Computed values

AlGa4N4P in Cm, No. 8
functional: HSE06
energy of mixing from Al5N4P and Ga5N4P in the Imm2 structure: -20.34 meV/atom

Cs2KVI6 (cesium potassium vanadium iodide) in C2/m, No. 12
functional: r²SCAN+U+rVV10
nearest neighbours (V–I): 2.78 Å
nearest neighbours (K–I): 3.30 Å
nearest neighbours (Cs–I): 3.86 Å

EuPd2Si2 (europium palladium silicide) in I4/mmm, No. 139, (101) face, top layer Pd, then Si
functional: r²SCAN
work function: 4.87 eV

natrotantite (Na2Ta4O11), point defect Ti(Ta), site 18e at 0.36 0 0.25
functional: r²SCAN with HSE06 band edges
unpaired electrons (charge +2): 1
unpaired electrons (charge +1): 0.00
unpaired electrons (charge -1): 0.00
unpaired electrons (charge -2): 1